DFT results

Calculations on UBi in R-3m with DFT-PBEsol yield a spin-resolved e-ph coupling parameter λ (minority spin) of 0.18 and a spin-resolved λ$_{tr}$ for the minority channel of 0.21.
Experimentally, La3Ga (Pm-3m) has a superconducting temperature of 5.84 K (Cu3Au type). With DFT (r2SCAN), we obtain for cubic La$_{3}$Ga in Pm-3m a λ$_{ep}$ of 3.80, a percentage of the electron-phonon coupling constant λ from the three lowest branches of 51 %, a critical temperature for superconductivity of 16 K, a T$_{c}$^aniso of 16 K, a Tc (McMillan) of 11 K and a superconducting transition temperature from the Allen–Dynes formula of 16 K.
With DFT (r2SCAN), we obtain for La5Ru3Al2 in I213 a λ$_{ep}$ of 0.66, a percentage of the electron-phonon coupling constant λ from the three lowest branches of 12 %, a critical temperature for superconductivity of 2.2 K, a T$_{c}$^aniso of 2.2 K, a Tc (McMillan) of 2.4 K and a superconducting transition temperature from the Allen–Dynes formula of 2.5 K.
Calculations on hexagonal BaRh$_{3}$Ga$_{2}$ in P6/mmm with DFT (r2SCAN) yield a λ$_{ep}$ of 0.36, a percentage of the electron-phonon coupling constant λ from the three lowest branches of 28 %, a critical temperature for superconductivity of 0.10 K, a T$_{c}$^aniso of 0.34 K, a Tc (McMillan) of 0.12 K and a superconducting transition temperature from the Allen–Dynes formula of 0.12 K.